DFT results

Q: What does r²SCAN give for CoNi$_2$InC (P4/mmm)?
A: The total magnetic moment is 1.41 μB per formula unit.

Q: What does r2SCAN+rVV10 give for VO2F (P21/m)?
A: The total magnetic moment is 0.00 μB per formula unit.

Q: What does r²SCAN give for MgNi$_2$O$_4$ (I4$_1$/amd)?
A: The total magnetic moment is 2.00 μB per formula unit.

Task: estimate the r2SCAN+rVV10 result for TiCl$_2$ (titanium dichloride) (P$\bar{3}$m1) (remark: other calculations of this phase find no net moment).
Answer: total magnetic moment 1.98 μB per formula unit

Q: What does r2SCAN+rVV10 give for zeta′-Au$_5$Sn?
A: The total magnetic moment is 0.00 μB per formula unit.

Task: estimate the AM05 result for CuCo$_3$Pt$_2$ (P2/m) (remark: another spin order may be lower).
Answer: total magnetic moment 5.85 μB per formula unit

Q: What does r2SCAN+rVV10 give for MnCl (manganese monochloride) (P$\bar{3}$m1)?
A: The total magnetic moment is 0.00 μB per formula unit.

Q: What does r²SCAN give for LaCr$_4$N$_4$ (I4/m)?
A: The total magnetic moment is 0.00 μB per formula unit.